Calculated properties

Zn3Te2Se (Cc) | r2SCANh | unit cell volume (24 atoms) 635.8 Å³ | volume per atom 26.49 Å³
CaC2-type BaO2 | MACE-MPA-0 (machine-learned potential) | cell volume V (Z = 2) 104.4 Å³
tetragonal MgZrSb (I4/mmm, no. 139) | DFT-r2SCAN | cell volume V (12 atoms) 282.2 Å³
orthorhombic MoI2 (Cmce, no. 64) | PET-OMat (a learned potential that was trained on PBE), at its own relaxed structure and not DFT's | unit cell volume 2913 Å³ | number of atoms in the cell 72 | volume per atom 40.46 Å³
trigonal Mg2Ga2Te2Se3 (P-3m1, no. 164) | optPBE-vdW | unit cell volume (Z = 1) 242.9 Å³ | volume per atom 26.99 Å³
KCrF3 (I4/mcm) | r2SCAN+U | unit cell volume 293.4 Å³ | number of atoms in the cell 20
hexagonal Sc3PdAl3Si2 (P-62m, no. 189) | vdW-DF2 | unit cell volume 161.2 Å³ | number of formula units Z 1
orthorhombic InNiHfF7 (Cmcm, no. 63) | PBE+U | unit cell volume 594.0 Å³ | number of atoms in the cell 40
monoclinic Ga5Al7 (C2/m, no. 12) | DFT-r2SCAN | cell volume V (24 atoms) 396.7 Å³
orthorhombic K2Hg3Ge2Se8 (Aea2, no. 41) | DFT-r2SCAN | cell volume V 1799 Å³ | number of formula units Z 4
KH3PO4Cl (P3) | r2SCAN+rVV10 | unit cell volume (Z = 1) 125.0 Å³
Al2GaNb3N8 (Pm) | SevenNet-l3i5 (machine-learned potential) | conventional cell volume (14 atoms) 204.3 Å³ | volume per atom 14.59 Å³
Mg3Er2Co2 (Pnma) | DFT-PBE | conventional cell volume (28 atoms) 560.0 Å³
tetragonal SrPd2AsSb (I4mm, no. 107) | DFT-PBEsol | unit cell volume (Z = 2) 212.7 Å³ | volume per atom 21.27 Å³
1T-HfS2 (P-3m1, no. 164) | HSE06+D3 | volume of the unit cell 63.72 Å³ | number of formula units Z 1
rhombohedral NaNO3 (R3m, no. 160) | DFT-r2SCAN | cell volume (hexagonal axes) 178.7 Å³ | number of formula units Z 3